Within r²SCAN, SrCo3Ga2 (space group P6/mmm) is found to have a wavelength of the reflectance dip of 440 nm and a dip reflectivity R_dip of 38 %. Within r²SCAN, Pd2ZrGe (space group Cmcm) is found to have a wavelength of the reflectance dip of 410 nm and a dip reflectivity R_dip of 46 %. Within r²SCAN, Sc4SiSe2S (space group P2/m) is found to have a wavelength of the reflectance dip of 700 nm and a dip reflectivity R_dip of 33 %. Within r²SCAN+rVV10, CaPdBi2 (space group Cmcm) is found to have a wavelength of the reflectance dip of 390 nm and a dip reflectivity R_dip of 44 %. Mg4RuIrSn2 (space group P-6m2) was studied in r²SCAN, where its wavelength of the reflectance dip equals 430 nm and its dip reflectivity R_dip equals 33 %. Y6Pt13Ga4 (space group Im-3m) was studied in r²SCAN, where its wavelength of the reflectance dip equals 480 nm and its dip reflectivity R_dip equals 42 %. Within r²SCAN, Y2MgCu4Ga3 (space group P-4m2) is found to have a wavelength of the reflectance dip of 440 nm and a dip reflectivity R_dip of 38 %. LaCuZn2Al (space group Imm2) was studied in r²SCAN, where its wavelength of the reflectance dip equals 640 nm and its dip reflectivity R_dip equals 51 %. ScRuGa5 (space group P4/mmm) was studied in r²SCAN, where its wavelength of the reflectance dip equals 440 nm and its dip reflectivity R_dip equals 49 %. Within r²SCAN, Sr4CaAl9 (space group R-3m) is found to have a wavelength of the reflectance dip of 610 nm and a dip reflectivity R_dip of 54 %. Zr3Al (space group Pm-3n) was studied in r²SCAN, where its wavelength of the reflectance dip equals 530 nm and its dip reflectivity R_dip equals 58 %. Cu2CoO4 (space group Fd-3m) was studied in r²SCAN+U, where its wavelength of the reflectance dip equals 410 nm and its dip reflectivity R_dip equals 39 %. LaAuSbS (space group R-3m) was studied in r²SCAN+rVV10, where its wavelength of the reflectance dip equals 720 nm and its dip reflectivity R_dip equals 32 %. Within r²SCAN+rVV10, Y5SiBi4 (space group I4/m) is found to have a wavelength of the reflectance dip of 520 nm and a dip reflectivity R_dip of 33 %. Within r²SCAN, Hf2Pd2Au (space group Cmcm) is found to have a wavelength of the reflectance dip of 450 nm and a dip reflectivity R_dip of 36 %. Within r²SCAN, La3PdSn3Ge2 (space group P-62m) is found to have a wavelength of the reflectance dip of 480 nm and a dip reflectivity R_dip of 50 %.